First-principles data

Calculations on MgScMoO₄ in Imma with r2SCAN+U yield a unit cell volume of 335.2 Å³ and a number of formula units Z of 4.

Calculations on Lu₂AgTl in Fm-3m with DFT-r2SCAN yield a unit cell volume of 381.2 Å³ and a number of atoms in the cell of 16.

With vdW-DF-cx, we obtain for trigonal BaSi₂ a unit cell volume of 74.55 Å³ and a number of atoms in the cell of 3.

With DFT-r2SCAN, we obtain for NaIrS₂ in P-3m1 a unit cell volume (4 atoms) of 71.82 Å³.